Calculated properties

BaGePd2 (Cmcm) by r2SCAN => E_above_hull 55 meV atom⁻¹, cohesive energy per atom 4.21 eV per atom, density of states at the Fermi energy 0.41 per eV per atom, unrenormalised electronic heat capacity coefficient 3.84 mJ/(mol K²), crystal density 7.46 g/cm³
MgNiRhSn (F-43m) by r2SCAN => E_above_hull 52 meV atom⁻¹, cohesive energy per atom 4.17 eV per atom, density of states at the Fermi energy 0.66 per eV per atom, unrenormalised electronic heat capacity coefficient 6.24 mJ/(mol K²), crystal density 8.41 g/cm³, heat of formation with spin-orbit effects included -0.403 eV per atom
YNi3Si (P4mm) by r2SCAN => E_above_hull 62 meV atom⁻¹, cohesive energy per atom 5.12 eV per atom, density of states at the Fermi energy 0.68 per eV per atom, unrenormalised electronic heat capacity coefficient 8.05 mJ/(mol K²), crystal density 6.74 g/cm³
Pt3Ti2Zn (C2/m) by r2SCAN => E_above_hull 26 meV atom⁻¹, cohesive energy per atom 5.56 eV per atom, density of states at the Fermi energy 0.39 per eV per atom, unrenormalised electronic heat capacity coefficient 5.58 mJ/(mol K²), crystal density 13.84 g/cm³, heat of formation with spin-orbit effects included -0.898 eV per atom
Ba2Cu2FeO6 (R-3m) by r2SCAN+U => E_above_hull 145 meV atom⁻¹, density of states at the Fermi energy 0.35 per eV per atom, unrenormalised electronic heat capacity coefficient 9.1 mJ/(mol K²), crystal density 5.93 g/cm³
Ba2PdSn3 (Fmmm) by r2SCAN => E_above_hull 24 meV atom⁻¹, cohesive energy per atom 3.75 eV per atom, density of states at the Fermi energy 0.54 per eV per atom, unrenormalised electronic heat capacity coefficient 7.62 mJ/(mol K²), crystal density 6.15 g/cm³, heat of formation with spin-orbit effects included -0.758 eV per atom
AgAl2Zr2 (P4/mbm) by r2SCAN => E_above_hull 43 meV atom⁻¹, cohesive energy per atom 4.69 eV per atom, density of states at the Fermi energy 0.33 per eV per atom, unrenormalised electronic heat capacity coefficient 3.95 mJ/(mol K²), crystal density 5.99 g/cm³
AgMg2Sr8 (C2/m) by r2SCAN => E_above_hull 61 meV atom⁻¹, cohesive energy per atom 1.90 eV per atom, density of states at the Fermi energy 1.19 per eV per atom, unrenormalised electronic heat capacity coefficient 30.9 mJ/(mol K²), crystal density 2.96 g/cm³
Au6BaSr5 (Cmmm) by r2SCAN => E_above_hull 58 meV atom⁻¹, cohesive energy per atom 3.39 eV per atom, density of states at the Fermi energy 0.66 per eV per atom, unrenormalised electronic heat capacity coefficient 18.6 mJ/(mol K²), crystal density 8.60 g/cm³, heat of formation with spin-orbit effects included -0.750 eV per atom
Co3NiTe8 (C2/m) by r2SCAN+rVV10 => E_above_hull 8 meV atom⁻¹, cohesive energy per atom 3.53 eV per atom, density of states at the Fermi energy 0.39 per eV per atom, unrenormalised electronic heat capacity coefficient 10.9 mJ/(mol K²), crystal density 7.69 g/cm³, heat of formation with spin-orbit effects included -0.201 eV per atom
LaAs2 (I41/amd) by r2SCAN => E_above_hull 87 meV atom⁻¹, cohesive energy per atom 4.37 eV per atom, density of states at the Fermi energy 0.29 per eV per atom, unrenormalised electronic heat capacity coefficient 2.07 mJ/(mol K²), crystal density 6.44 g/cm³; vs experiment: LaAs2 (high-temperature LaAs2 type (above 750 C), C2/c): density = 6.389 g/cm³ (B2/b setting, gamma = 135.16 deg, X-ray diffraction)
BCo2GeY (I4mm) by r2SCAN => E_above_hull 68 meV atom⁻¹, cohesive energy per atom 5.20 eV per atom, density of states at the Fermi energy 0.47 per eV per atom, unrenormalised electronic heat capacity coefficient 5.55 mJ/(mol K²), crystal density 7.16 g/cm³
CoNi6V2 (Fmmm) by r2SCAN => E_above_hull 104 meV atom⁻¹, cohesive energy per atom 4.76 eV per atom, density of states at the Fermi energy 0.75 per eV per atom, unrenormalised electronic heat capacity coefficient 15.93 mJ/(mol K²), crystal density 8.65 g/cm³
Ga8In3Sn3 (Immm) by r2SCAN => E_above_hull 117 meV atom⁻¹, cohesive energy per atom 2.72 eV per atom, density of states at the Fermi energy 0.41 per eV per atom, unrenormalised electronic heat capacity coefficient 13.4 mJ/(mol K²), crystal density 6.64 g/cm³, heat of formation with spin-orbit effects included 0.119 eV per atom
Ba8IrO2 (C2/m) by r2SCAN+rVV10 => E_above_hull 54 meV atom⁻¹, cohesive energy per atom 3.90 eV per atom, density of states at the Fermi energy 0.51 per eV per atom, unrenormalised electronic heat capacity coefficient 13.2 mJ/(mol K²), crystal density 4.14 g/cm³, heat of formation with spin-orbit effects included -1.065 eV per atom
Ca2Cu3Mg (P6_3/mmc) by r2SCAN => E_above_hull 89 meV atom⁻¹, cohesive energy per atom 2.95 eV per atom, density of states at the Fermi energy 0.61 per eV per atom, unrenormalised electronic heat capacity coefficient 8.64 mJ/(mol K²), crystal density 4.21 g/cm³
In4Mg3Pd2 (C2/m) by r2SCAN => E_above_hull 61 meV atom⁻¹, cohesive energy per atom 2.90 eV per atom, density of states at the Fermi energy 0.33 per eV per atom, unrenormalised electronic heat capacity coefficient 7.02 mJ/(mol K²), crystal density 6.49 g/cm³
MgMnPd2 (I4/mmm) by r2SCAN => E_above_hull 30 meV atom⁻¹, cohesive energy per atom 3.89 eV per atom, density of states at the Fermi energy 0.27 per eV per atom, unrenormalised electronic heat capacity coefficient 2.56 mJ/(mol K²), crystal density 7.95 g/cm³
AlGePt (F-43m) by r2SCAN => E_above_hull 55 meV atom⁻¹, cohesive energy per atom 5.07 eV per atom, density of states at the Fermi energy 0.34 per eV per atom, unrenormalised electronic heat capacity coefficient 2.43 mJ/(mol K²), crystal density 9.40 g/cm³, heat of formation with spin-orbit effects included -0.680 eV per atom
Ag6CuS4 (C2) by r2SCAN => E_above_hull 81 meV atom⁻¹, cohesive energy per atom 3.07 eV per atom, density of states at the Fermi energy 0.39 per eV per atom, unrenormalised electronic heat capacity coefficient 10.0 mJ/(mol K²), crystal density 6.76 g/cm³
Eu3V2O3S4 (P63) by r2SCAN => E_above_hull 0.0 meV atom⁻¹, cohesive energy per atom 5.43 eV per atom, density of states at the Fermi energy 0.84 per eV per atom, unrenormalised electronic heat capacity coefficient 23.6 mJ/(mol K²), crystal density 5.45 g/cm³
Ge4HfZr4 (P4_12_12) by r2SCAN => E_above_hull 1 meV atom⁻¹, cohesive energy per atom 5.86 eV per atom, density of states at the Fermi energy 0.60 per eV per atom, unrenormalised electronic heat capacity coefficient 12.60 mJ/(mol K²), crystal density 8.03 g/cm³, heat of formation with spin-orbit effects included -0.899 eV per atom
MoNbPt14 (P4/mmm) by r2SCAN => E_above_hull 38 meV atom⁻¹, cohesive energy per atom 6.02 eV per atom, density of states at the Fermi energy 0.82 per eV per atom, unrenormalised electronic heat capacity coefficient 31.0 mJ/(mol K²), crystal density 19.72 g/cm³, heat of formation with spin-orbit effects included -0.275 eV per atom
Rh4Zn (I4/m) by r2SCAN => E_above_hull 29 meV atom⁻¹, cohesive energy per atom 4.79 eV per atom, density of states at the Fermi energy 0.91 per eV per atom, unrenormalised electronic heat capacity coefficient 10.70 mJ/(mol K²), crystal density 11.61 g/cm³